First-principles data

low quartz (silica) by LDA → volume of the conventional unit cell 109.9 Å³, number of atoms in the cell 9
ZrNbSe4 (P2/m) by r2SCAN+rVV10 → volume of the conventional unit cell (6 atoms) 141.8 Å³
antiperovskite La3InN (Pm-3m) by GGA-PBE → volume of the conventional unit cell 136.0 Å³, number of atoms in the cell 5, volume per atom 27.21 Å³
Sc2BiS (C2/m) by r2SCAN+SOC → volume of the conventional unit cell 174.9 Å³, number of atoms in the cell 8
NiRu3Os6Cu6Zn2H2 (P3m1) by r²SCAN → volume of the conventional unit cell (20 atoms) 241.2 Å³
bcc tungsten by GGA-PBEsol → volume of the conventional unit cell (2 atoms) 31.47 Å³, volume per atom 15.73 Å³
CsSnFBr2 (P2_1/m) by r2SCAN+SOC → volume of the conventional unit cell (10 atoms) 319.4 Å³
LiLuW2O8 (P2/c) by r²SCAN → volume of the conventional unit cell 285.1 Å³, number of atoms in the cell 24
Cu2CdZnO4 (P4/mmm) by SevenNet-l3i5 (machine-learned potential) → volume of the conventional unit cell (8 atoms) 86.61 Å³, volume per atom 10.83 Å³
KMn4AsSe3 (Amm2) by r2SCAN+rVV10 → volume of the conventional unit cell (18 atoms) 472.9 Å³
Ti3Ta3C4N2 (P4mm) by HSE → volume of the conventional unit cell (Z = 1) 124.1 Å³
KSrGeO3F (P-6m2) by GGA-PBEsol → volume of the conventional unit cell 132.1 Å³, number of formula units Z 1, volume per atom 18.87 Å³
InB3N4 (P-43m) by LDA → volume of the conventional unit cell 62.18 Å³, number of formula units Z 1, volume per atom 7.772 Å³
HgCdS2 (Pna2_1) by HSE → volume of the conventional unit cell (16 atoms) 411.7 Å³, volume per atom 25.73 Å³
Pb3TaS2 (P-6m2) by r2SCAN+rVV10 → volume of the conventional unit cell (Z = 1) 146.5 Å³
BaFe4P12 (Im-3) by r²SCAN → volume of the conventional unit cell (Z = 2) 489.9 Å³, volume per atom 14.41 Å³